Computed values

r²SCAN with HSE06 band edges gives As on S's site in CdGa4As4S (R3m) a (1-/0) charge transition level above the VBM of 0.04 eV and a (1-/0) charge transition level below the CBM of 1.20 eV.

DFT-HSE06 gives a C substitutional on As in AsBi$_2$Ca$_6$P (P2$_1$/c, No. 14) a (1-/0) charge transition level above the VBM of 0.63 eV and a (1-/0) charge transition level below the CBM of 0.74 eV.

DFT-HSE06 predicts that a Sn substitutional on In in InS$_3$Sc (Cmc2$_1$, No. 36) has a (1-/1+) charge transition level above the VBM of 1.74 eV and a (1-/1+) charge transition level below the CBM of 0.93 eV.

DD-RSH-CAM gives a Mg substitutional on Sc in AsS$_3$Sc (Pnma, No. 62) a (1-/1+) charge transition level above the VBM of 0.70 eV and a (1-/1+) charge transition level below the CBM of 1.11 eV.

DFT-HSE06 gives Cl on O's site in amorphous SrTiO3 (mean over sites) (remark: this method failed its lab check; a learned potential made the glass) a (0/1+) charge transition level above the VBM of 3.89 eV and a (0/1+) charge transition level below the CBM of 0.92 eV.

r²SCAN with HSE06 band edges gives a N substitutional on O in O$_3$SeSr (P2$_1$/m, No. 11) (at (0.83, 0.25, 0.89) on a 2e lattice site) a (0/1+) charge transition level above the VBM of 1.48 eV, a (0/1+) charge transition level below the CBM of 3.67 eV, a (1-/0) charge transition level above the VBM of 2.04 eV and a (1-/0) charge transition level below the CBM of 3.10 eV.

DFT-r2SCAN gives a complex of a Si substitutional on La and a Hf substitutional on La in hexagonal La$_2$O$_3$ (P$\bar{3}$m1, No. 164) (remark: the host may rearrange around Hf_La–Si_La(+4); the host may rearrange around Hf_La–Si_La(+5)) a (4+/5+) charge transition level above the VBM of -0.26 eV.

DFT-HSE06 gives a complex of the C vacancy and a S substitutional on C in 4H-CSi (P6$_3$mc, No. 186) a (2+/3+) charge transition level above the VBM of 0.57 eV, a (2+/3+) charge transition level below the CBM of 2.57 eV, a (1+/2+) charge transition level above the VBM of 1.50 eV, a (1+/2+) charge transition level below the CBM of 1.64 eV, a (0/1+) charge transition level above the VBM of 1.68 eV and a (0/1+) charge transition level below the CBM of 1.46 eV.

DFT-HSE06 gives a Co substitutional on W in amorphous O$_{75}$W$_{25}$ (averaged over sites) (remark: this method failed its lab check; a learned potential made the glass) a (1-/0) charge transition level above the VBM of 2.29 eV, a (1-/0) charge transition level below the CBM of 1.47 eV, a (3-/2-) charge transition level above the VBM of 1.84 eV, a (3-/2-) charge transition level below the CBM of 1.93 eV, a (4-/3-) charge transition level above the VBM of 2.74 eV and a (4-/3-) charge transition level below the CBM of 1.03 eV.

DFT-r2SCAN predicts that a complex of a Li substitutional on Mg and a B substitutional on Mg in MgO (remark: at or just beyond a band edge in HSE06) has a (2-/1-) charge transition level above the VBM of 5.80 eV.

DFT-HSE06 predicts that a Te-on-Zn antisite defect in CdTe$_2$Zn (Cm, No. 8) (Wyckoff site 2a, x = 0.75, y = 0, z = 0.42) has a (2-/1-) charge transition level above the VBM of 1.22 eV and a (2-/1-) charge transition level below the CBM of 0.62 eV.

r²SCAN with HSE06 band edges predicts that the Sb vacancy in HK$_2$S$_4$SbZn (P$\bar{1}$, No. 2) (remark: further charges may be stable) has a (1+/2+) charge transition level above the VBM of 0.04 eV, a (1+/2+) charge transition level below the CBM of 3.65 eV, a (1-/1+) charge transition level above the VBM of 2.05 eV, a (1-/1+) charge transition level below the CBM of 1.64 eV, a (3-/1-) charge transition level above the VBM of 2.10 eV and a (3-/1-) charge transition level below the CBM of 1.59 eV.

DD-RSH-CAM predicts that the N vacancy in CuN$_2$P (I$\bar{4}$2d, No. 122) has a (0/1+) charge transition level above the VBM of 1.12 eV, a (0/1+) charge transition level below the CBM of 3.01 eV, a (1-/0) charge transition level above the VBM of 2.17 eV and a (1-/0) charge transition level below the CBM of 1.96 eV.

DFT-HSE06 gives a H interstitial in ScSe$_2$ (C2/m, No. 12) a (0/1+) charge transition level above the VBM of 0.88 eV and a (0/1+) charge transition level below the CBM of 0.02 eV.

r²SCAN with HSE06 band edges predicts that a S substitutional on F in AsCaFMgO$_4$ (C2/c, No. 15) (remark: further charges may be stable) has a (1+/3+) charge transition level above the VBM of 2.43 eV, a (1+/3+) charge transition level below the CBM of 3.89 eV, a (0/1+) charge transition level above the VBM of 3.02 eV, a (0/1+) charge transition level below the CBM of 3.30 eV, a (1-/0) charge transition level above the VBM of 3.59 eV and a (1-/0) charge transition level below the CBM of 2.73 eV.

DD-RSH-CAM predicts that a Li substitutional on Sn in Bi$_3$InSe$_8$Sn$_2$ (C2/m, No. 12) has a (1-/1+) charge transition level above the VBM of 0.22 eV and a (1-/1+) charge transition level below the CBM of 0.37 eV.

DFT-HSE06 gives the O self-interstitial in Ga$_5$Lu$_3$O$_{12}$ garnet a (1+/2+) charge transition level above the VBM of 0.22 eV, a (1+/2+) charge transition level below the CBM of 4.99 eV, a (0/1+) charge transition level above the VBM of 0.92 eV, a (0/1+) charge transition level below the CBM of 4.28 eV, a (2-/0) charge transition level above the VBM of 3.44 eV and a (2-/0) charge transition level below the CBM of 1.77 eV.

r²SCAN+rVV10 with HSE06 band edges gives Se on Cd's site in Cd2ZnSe3 (Imm2) a (1+/2+) charge transition level above the VBM of 0.08 eV, a (1+/2+) charge transition level below the CBM of 1.63 eV, a (0/1+) charge transition level above the VBM of 0.44 eV, a (0/1+) charge transition level below the CBM of 1.27 eV, a (2-/0) charge transition level above the VBM of 1.57 eV and a (2-/0) charge transition level below the CBM of 0.14 eV.

DFT-r2SCAN predicts that interstitial Li in amorphous MgAl2O4 (mean over sites) (remark: the same calculation in HSE06 failed its lab check; a learned potential made the glass) has a (0/1+) charge transition level above the VBM of 4.16 eV.

DFT-r2SCAN gives an Ag interstitial in amorphous O$_{66.67}$Ti$_{33.33}$ (averaged over sites) (remark: the same calculation in HSE06 failed its lab check; a learned potential made the glass) a (1+/2+) charge transition level above the VBM of 0.64 eV, a (0/1+) charge transition level above the VBM of 2.87 eV, a (1-/0) charge transition level above the VBM of 2.95 eV and a (1-/1+) charge transition level above the VBM of 2.91 eV.

DFT-HSE06 predicts that an As substitutional on Se in AgGaP$_2$Se$_6$ (P$\bar{3}$1c, No. 163) has a (1-/0) charge transition level above the VBM of 0.81 eV and a (1-/0) charge transition level below the CBM of 0.55 eV.

DD-RSH-CAM gives Li on Sr's site in Sr3AlAs3 (Cmce) (site 8f at 0 0.17 0.15) (remark: further charges may be stable) a (1-/0) charge transition level above the VBM of 0.34 eV and a (1-/0) charge transition level below the CBM of 1.40 eV.

DFT-HSE06 predicts that a Cl interstitial in amorphous O$_{71.43}$Ta$_{28.57}$ (averaged over sites) (remark: this method failed its lab check; a learned potential made the glass) has a (0/1+) charge transition level above the VBM of 2.66 eV, a (0/1+) charge transition level below the CBM of 2.23 eV, a (1-/0) charge transition level above the VBM of 1.52 eV, a (1-/0) charge transition level below the CBM of 3.36 eV, a (1-/1+) charge transition level above the VBM of 2.09 eV and a (1-/1+) charge transition level below the CBM of 2.80 eV.

DFT-HSE06 predicts that a W substitutional on Ta in Ca$_2$O$_7$Ta$_2$ (C2/m, No. 12) has a (0/1+) charge transition level above the VBM of 4.09 eV, a (0/1+) charge transition level below the CBM of 2.16 eV, a (1-/0) charge transition level above the VBM of 5.33 eV, a (1-/0) charge transition level below the CBM of 0.92 eV, a (2-/1-) charge transition level above the VBM of 5.76 eV and a (2-/1-) charge transition level below the CBM of 0.49 eV.

DFT-HSE06 predicts that interstitial As in wurtzite AlAs (P63mc) (remark: further charges may be stable) has a (1+/3+) charge transition level above the VBM of 0.15 eV, a (1+/3+) charge transition level below the CBM of 2.24 eV, a (0/1+) charge transition level above the VBM of 0.49 eV, a (0/1+) charge transition level below the CBM of 1.90 eV, a (1-/0) charge transition level above the VBM of 1.13 eV and a (1-/0) charge transition level below the CBM of 1.27 eV.

DD-RSH-CAM predicts that Se vacancy in Mg2Cd2TeSe3 (C2) (site 4c at 0.25 0.24 0.26) (remark: further charges may be stable) has a (0/2+) charge transition level above the VBM of 1.85 eV and a (0/2+) charge transition level below the CBM of 1.17 eV.

r²SCAN+rVV10 with HSE06 band edges predicts that the Cs vacancy in AgCsHfTe$_3$ (P2$_1$/m, No. 11) has a (1-/0) charge transition level above the VBM of 0.03 eV and a (1-/0) charge transition level below the CBM of 0.74 eV.

DFT-HSE06 predicts that a C substitutional on O in DyO$_2$Rb (R$\bar{3}$m, No. 166) (remark: further charges may be stable; 4f levels left out) has a (0/4+) charge transition level above the VBM of 2.40 eV, a (0/4+) charge transition level below the CBM of 2.67 eV, a (1-/0) charge transition level above the VBM of 3.45 eV, a (1-/0) charge transition level below the CBM of 1.62 eV, a (2-/1-) charge transition level above the VBM of 4.12 eV and a (2-/1-) charge transition level below the CBM of 0.96 eV.

DFT-HSE06 gives a complex of the O vacancy and a Sc substitutional on Hf in monoclinic HfO$_2$ a (2-/1-) charge transition level above the VBM of 5.57 eV and a (2-/1-) charge transition level below the CBM of 0.12 eV.

r²SCAN with HSE06 band edges predicts that the Cu vacancy in AsCaCu (P6$_3$/mmc, No. 194) (remark: Its formation energy is below zero at every Fermi level, so either the crystal takes up this defect in bulk, or a competing phase that would limit it isn't listed) has a (1-/0) charge transition level above the VBM of 0.01 eV and a (1-/0) charge transition level below the CBM of 0.51 eV.

r²SCAN with HSE06 band edges gives the N self-interstitial in N$_2$SeZr$_2$ (P6$_3$/mmc, No. 194) a (0/1+) charge transition level above the VBM of 0.32 eV, a (0/1+) charge transition level below the CBM of 0.84 eV, a (1-/0) charge transition level above the VBM of 0.71 eV, a (1-/0) charge transition level below the CBM of 0.45 eV, a (3-/1-) charge transition level above the VBM of 0.98 eV and a (3-/1-) charge transition level below the CBM of 0.17 eV.

DFT-HSE06 gives a F substitutional on Se in wurtzite BeSe (remark: further charges may be stable) a (1-/1+) charge transition level above the VBM of 2.80 eV and a (1-/1+) charge transition level below the CBM of 1.32 eV.